DFT-PBEsol gives SrCaZr2O6 (space group R3) a V/N of 13.4 Å^3/atom. DFT-PBEsol gives potassium lutetium sulfide (space group R-3m) (ε_biax = -1.5% in the (10-10) plane) a static dielectric constant ε_0 of 11.8. DFT-r2SCAN gives Co2HfGe (space group Fm-3m) a mass per unit volume of 11.36 g/cm³, an atomization energy per atom of 5.36 eV atom⁻¹ and an electronic DOS g(E_F) of 0.17 per eV per atom. SevenNet-0 (machine-learned potential) predicts that ScAlO3 (space group C2/m) has a heat of formation of -3.22 eV atom⁻¹. DFT (LDA) gives zinc(II) oxide (external pressure of 8 GPa) a calculated minimum direct band gap of 0.876 eV. Experimentally, ZnO (P63mc) at ambient pressure has a band gap of 3.2 eV (bulk). DFT (LDA) predicts that TiTaC2 (space group P4/mmm) has a calculated VBM–CBM gap of 0.00 eV. GFN1-xTB (tight binding) gives CaF2-type nickel disilicide a lowest zone-center optical phonon frequency (negative if imaginary) of 175.6 1/cm. r²SCAN+D3(BJ) gives an isolated sheet of NbWS2Se2 (space group Cm) (thickness of 2 layers) a cleaving energy of 0.54 J m⁻². DFT-r2SCAN gives Li7Mg4N5 (space group R-3m) a mass per unit volume of 2.16 g/cm³, a signed distance to the hull of all other phases (positive above) of 50 meV per atom and an atomization energy per atom of 3.26 eV atom⁻¹. derived from perturbation theory for the dielectric response (r²SCAN) gives NaBiSn2Te4 (space group R-3m) a maximum refractive index n over all polarization directions of 5.16 and an average Born effective charge of Bi of 6.86 e. DFT-r2SCAN gives KRu(SO4)2 (space group R-3) a heat of formation of -1.50 eV atom⁻¹. r²SCAN+rVV10 predicts that beta-gallium(II) sulfide (space group P63/mmc) has a calculated Kane parameter E_p for the transition across the lowest direct bandgap of 2.72 eV. PBE0@PBE predicts that AlB3N4 (space group P-43m) has a calculated VBM–CBM gap of 5.63 eV. DFT-r2SCAN gives Cs2PdICl5 (space group I4mm) a mass per unit volume of 3.85 g/cm³, a signed distance to the hull of all other phases (positive above) of 22 meV per atom and an atomization energy per atom of 2.83 eV atom⁻¹. DFT-PBE gives CaFeRh2B2 (space group Cmmm) a mass per unit volume of 7.15 g/cm³, a signed distance to the hull of all other phases (positive above) of 66 meV per atom, an atomization energy per atom of 5.59 eV atom⁻¹ and an electronic DOS g(E_F) of 0.34 per eV per atom. Boltzmann equation in PET-MAD, on a structure that the potential relaxed and DFT didn't gives LiSi6As3 (space group Cc) (temperature: 300, grain: 50) an orientationally averaged κ_ph at room temperature from the BTE with MLIP force constants of 16.17 W/m·K, an isotopically pure mean κ_L at room temperature (MLIP, BTE) of 16.31 W/m·K, a mean ratio of phonon linewidth to phonon frequency at room temperature from the Boltzmann equation with MLIP force constants of 0.5 %, a coherence (tunnelling) conductivity normalised to total κ_L at room temperature (BTE, MLIP force constants) of 1 %, a MLIP-BTE ratio of four-phonon to total scattering for heat-conducting modes at room temperature of 7 % and a thermal-conductivity-weighted median phonon mean free path at room temperature from the BTE with a machine-learning interatomic potential of 238.8 nm. DFT-r2SCAN predicts that Ca(OH)F (space group Pnma) has a calculated VBM–CBM gap of 5.51 eV. DFT-PBE predicts that InAl2P2As (space group P3m1) (remark: doubtful) has a static dielectric constant ε_0 of 12.5. DFT-r2SCAN gives RaOs4Sb12 (space group Im-3) a heat of formation of -0.21 eV atom⁻¹. DFT-HSE06 predicts that Ca2Cu(AsO4)2·2H2O (space group P21/c) has a calculated VBM–CBM gap of 4.44 eV. PBE0 predicts that BeHfF6 (space group Fm-3m) has a calculated VBM–CBM gap of 10.47 eV. r²SCAN+rVV10 gives Cs2ScInBr6 (space group Fm-3m) a heat of formation of -1.78 eV atom⁻¹. an independent-particle absorption spectrum (r²SCAN+rVV10, shifted to HSE06's gap) predicts that K2Sb2B2O7 (space group P-3m1) (gap: HSE06, wavelength: 589, thickness: 500) has a calculated energy of the absorption threshold above the fundamental gap of 0.48 eV, a spread in the absorption edge across light polarizations of 0.31 eV, an α(589 nm) of 0.00 per μm, a maximum theoretical power conversion efficiency (PCE) of a solar absorber layer 500 nm thick of 0.0 %, a refractive index n (λ = 589 nm) of 2.00 and a birefringence at 589 nm of 0.202. r²SCAN+rVV10 predicts that Cs3I2Cl3 (space group P4/mmm) has a V/N of 44.9 Å^3/atom. PBEsol+DMFT at 600 K gives CsMnP (space group P4/nmm) (double counting: following, kelvin: 600) a proportion of states on the magnetic ions at the poorer edge of the DMFT band gap, defined as 0 if the gap is absent or set by a broad band of 12 %. DFT-r2SCAN gives ThMnCoSb2 (space group I4/mmm) a mass per unit volume of 9.27 g/cm³, a signed distance to the hull of all other phases (positive above) of 200 meV per atom, an atomization energy per atom of 4.21 eV atom⁻¹ and an electronic DOS g(E_F) of 0.35 per eV per atom. r²SCAN+rVV10 predicts that Sr2Ga2I (space group P63/mmc) has a net magnetization of 0.00 μB/atom. MACE-MPA-0 (machine-learned potential) gives zinc-blende ZnSe (space group F-43m) (-1% biaxial strain in the (001) plane) an E_strain of 1.048 meV per atom and a direction-averaged in-plane stress σ_ip (positive for tension) of -0.713 GPa. DFT-PBEsol predicts that ScCuS2 (space group P3m1) has a lowest zone-center optical phonon frequency (negative if imaginary) of 108.7 1/cm, an average lattice thermal conductivity at room temperature of 5.333 W/m·K, a κ_L perpendicular to c at room temperature of 5.854 W/m·K, a lattice thermal conductivity in the c direction at room temperature of 4.291 W/m·K and an orientation-averaged phonon thermal conductivity at room temperature for isotopically pure material of 5.357 W/m·K. DFT-PBE gives ordered Ta0.75Nb0.25P (space group C2) a Hill shear modulus of 122.8 GPa, a modulus of elasticity (Hill average) of 306.2 GPa, a largest normal-mode wavenumber at the simulation cell's Brillouin-zone center of 406.8 1/cm, a mixing enthalpy with respect to I41md NbP and I41md TaP of -1.383 meV per atom, a Poisson's ratio (Hill) of 0.247 and a polycrystalline longitudinal sound velocity of 6.078 km s⁻¹. r²SCAN+rVV10 predicts that NiTi2S4 (001) (space group C2/m) has a vacuum work function of 4.70 eV. r²SCAN+rVV10 predicts that NaAu3Tl2As2 (space group R3m) has a mass per unit volume of 10.15 g/cm³ and an atomization energy per atom of 3.09 eV atom⁻¹.